Computed values

Task: estimate the r²SCAN+D3(BJ)-ATM result for Ag$_{2}$I$_{4}$Se in I4/m.
Answer: ε$_{s}$ 13.3

Q: What does HSE06 + SOC give for Ag$_{2}$GeHgSSe$_{3}$ in Cm?
A: The S (undoped, 600 K) is -473 μV/K and the S (undoped, 900 K) is -325 μV/K.

Task: estimate the PBEsol, with the gap widened to HSE06's result for AgAlAsP$_{3}$Si$_{2}$ in P1 (carriers: holes).
Answer: optical dielectric constant ε$_{∞}$ with the gap opened to match HSE06 10.7 and ε$_{static}$ (E$_{g}$ widened to the HSE06 value) 12.7

Task: estimate the GW (G0W0@r²SCAN) result for half-Heusler CoSnTa in F$\bar{4}$3m.
Answer: theoretical bandgap 1.18 eV